{"compound": "AlIrBr6", "space_group": "#5", "system": "at 300 K", "method": "r2SCAN+rVV10", "lattice thermal conductivity (a) [W/(m K)]": 6.5, "lattice thermal conductivity (b) [W/(m K)]": 6.2, "lattice thermal conductivity (c) [W/(m K)]": 1.6}
{"compound": "Ca4SbPO", "space_group": "#107", "system": "at 300 K", "method": "r²SCAN", "lattice thermal conductivity [W/(m K)]": 2.7, "isotopically pure lattice thermal conductivity [W/(m K)]": 2.8, "lattice thermal conductivity in 100 nm grains [W/(m K)]": 2.0, "lattice thermal diffusivity [mm²/s]": 1.7, "isochoric heat capacity [MJ/(m³ K)]": 1.59, "heat capacity weighted anharmonic linewidth percent of frequency": 3.9}